First-principles data

compound	space group	system	theory	remark	result
copper palladium nitride	Pm-3m, #221	-	r²SCAN	-	V_zz at the Pd nucleus 0.00 ×10²¹ V/m²; V_zz at the Cu nucleus -0.86 ×10²¹ V/m²; EFG asymmetry parameter η at the Cu site 0.00; abs(C_Q) for Cu 4.58 MHz; highest nuclear quadrupole resonance frequency of copper 2.29 MHz; V_zz at the N nucleus 0.00 ×10²¹ V/m²
La2Cr2Ge2N	C2/m, #12	-	r²SCAN	-	ρλ product along the least favorable axis 189 ×10⁻¹⁶ Ω m²
C26H31NO3	P1, #1	-	r²SCAN+rVV10	-	modulus of elasticity in shear 5.3 GPa; Young's modulus (Y) 14.0 GPa; Poisson ratio 0.32; crystal density 1.31 g/cm3; incompressibility K 12.8 GPa; Ranganathan–Ostoja-Starzewski anisotropy index 1.0
Zn(0001) in contact with MoSi2(110) (molybdenum disilicide structure)	-	-	r²SCAN+rVV10	-	work of separation (WoS) 2.00 J/m²; W_adh (upper limit 2 × metal surface energy) 1.15 J/m²; contact angle θ 0 degrees; interfacial separation 2.37 Å
Cs3TlNp2Se6	C2/m, #12	-	r²SCAN+rVV10 shifted to the HSE06 gap	-	theoretical onset energy in excess of the band gap E_g 0.21 eV; absorption coefficient at 589 nm from direct transitions 6.5 per μm; ideal solar cell efficiency for a 0.5 μm thick absorber with direct absorption only 26.3 %
Rb5LiO6	Imm2, #44	-	HSE06	-	volume per atom 21 Å³/atom
ZnGaAl5	P4/mmm, #123	-	r²SCAN	-	450 nm reflectance 86 %; 550 nm reflectance 84 %; 633 nm reflectance 81 %; 650 nm reflectance 81 %
Ni2CuAl	I4/mmm, #139	(111) facet, non-spin-polarized	r²SCAN	-	E_vac − E_F 4.4 eV
LaTeF	P4/nmm, #129	-	PBEsol	-	elastic tensor component C13 58.92 GPa; elastic tensor component C33 98.52 GPa; elastic tensor component C44 45.61 GPa; ν (Hill average) 0.284; aggregate compressional wave velocity V_P 4.264 km s⁻¹; v_t (polycrystal) 2.341 km s⁻¹
Ba2Au5In3	Ibam	-	r²SCAN	-	average volume of barium atoms by Bader partitioning 26.9 Å^3; average volume of gold atoms by Bader partitioning 28.0 Å^3; average volume of indium atoms by Bader partitioning 21.4 Å^3
BaCuGe	Pnma, #62	-	r²SCAN	-	modulus of elasticity in shear 16 GPa; Young's modulus (Y) 42 GPa
C8H10O5	P2_1, #4	-	HSE06	-	theoretical E_g (direct) 4.94 eV; theoretical E_g (with SOC) 4.94 eV
LaZr4Zn5	P4/mmm, #123	-	r²SCAN	-	average volume of lanthanum atoms by Bader partitioning 24.5 Å^3; average volume of zirconium atoms by Bader partitioning 17.1 Å^3; average volume of zinc atoms by Bader partitioning 20.8 Å^3
erbium phosphate	I4_1/amd, #141	Zr atom occupying an Er lattice site	r²SCAN with HSE06 band edges	-	emission linewidth at 300 K for hole capture by the 0 charge state 0.71 eV
tetragonal copper(I) sulfide	-	N atom occupying a S lattice site	r²SCAN with HSE06 band edges	-	number of unpaired electrons per defect of charge 0 1; number of unpaired electrons per defect of charge -1 0.00
Mg2HgTe3	Cc, #9	(010) facet	r²SCAN	on (010), next to Hg and Te	energy barrier for H2 dissociation from the molecularly adsorbed state (r²SCAN) 1.34 eV; r²SCAN barrier height E_b for dissociative chemisorption of gaseous H2 1.248 eV; r2SCAN dissociative adsorption energy of H2 (adjacent fragments) 0.93 eV; r²SCAN transition state energy for dissociative chemisorption of H2 1.25 eV
CsScNpSe5	Cmcm, #63	-	HSE06	-	theoretical E_g (direct) 1.38 eV
Suzuki phase Li6MgBr8	-	conduction-band electrons	r²SCAN + SOC	-	max. power factor/τ (T = 300 K) 2.4 ×10¹⁰ W/(m K² s); max. power factor/τ (T = 600 K) 6.7 ×10¹⁰ W/(m K² s); max. power factor/τ (T = 900 K) 12 ×10¹⁰ W/(m K² s)
Mn2Fe3Al4	P-3m1, #164	-	PBEsol	-	min. optical phonon freq. at Γ (imag. as negative) 137.6 1/cm
Y6SbTe3Se2	C2/m, #12	-	r²SCAN+rVV10	metallic, and in good metals electrons carry most of the heat	ratio of bulk to shear moduli (K/G) 2.01; longitudinal sound velocity 4.42 km s⁻¹; sound velocity v_T (shear mode) 2.42 km s⁻¹; mean sound velocity v_m 2.69 km s⁻¹; Θ_D 267 K; glass limit of κ_lat 0.57 W/(m K)
Sr2MoOS3	Pca2_1, #29	-	r²SCAN	-	formation energy -2.0 eV/atom
Ca2Ir2In3Ge	Cm, #8	-	r²SCAN	-	elastic stiffness C44 61.7 GPa; elastic stiffness C55 37.6 GPa; elastic stiffness C66 31.7 GPa; elastic stiffness C15 -2.6 GPa; elastic stiffness C25 3.7 GPa; elastic stiffness C35 -1.7 GPa
PdNb2S4Se2	C2/m	sheet, 1 layer	SevenNet-0 (machine-learned potential)	doubtful: it includes the strain energy of another functional's geometry	formation energy -0.8 eV/atom
zinc-blende beryllium sulfide	F-43m, #216	temperature: 300	HSE06	-	c-axis κ_l at T = 300 K obtained by solving the BTE at the HSE06 level 168.62 W/(m K)
Si2B2O7	Pmn21	-	HSE06	-	formation energy -2.6 eV/atom
Co2ZrIn	Fm-3m	-	r²SCAN	-	number of electrons in occupied 3d states per Co atom 7.8; cobalt 3d band centre (filled states only, Fermi level at zero) -2.21 eV; number of electrons in occupied 4d states per Zr atom 3.3; zirconium 4d band centre (filled states only, Fermi level at zero) -2.48 eV; number of electrons in occupied 5s states per In atom 1.2; indium 5s band centre (filled states only, Fermi level at zero) -6.85 eV
FeVAsO6	P4_2nm, #102	-	r²SCAN+U	-	splitting between the top valence band and the next same-spin band 0.00 eV
FeRuSi4	P4/mmm, #123	superlattice with 1/1 periodicity	HSE06	-	theoretical VBM–CBM gap 0.0 eV
ordered Ga0.125Al0.875	Fm-3m, #225	-	r²SCAN	-	450 nm reflectance 91 %; 550 nm reflectance 90 %; 633 nm reflectance 89 %; 650 nm reflectance 88 %
Cd2InPaO6	R3, #146	-	r²SCAN	-	m_e* in the ab plane 0.48 m₀; m_e*[001] 0.52 m₀
Ca3PdGe3	Cmcm	-	r²SCAN	-	elastic stiffness C44 41.1 GPa; elastic stiffness C55 49.9 GPa; elastic stiffness C66 29.8 GPa
ordered Mg0.2Cd0.8Se	I-4, #82	Al atom occupying a Mg lattice site, optimal growth conditions for forming the defect	r²SCAN+rVV10 with HSE06 band edges	-	defect formation energy ΔH_D,q (q = +1, E_F = E_V) -1.65 eV; defect formation energy ΔH_D,q (q = 0, E_F = E_V) 0.27 eV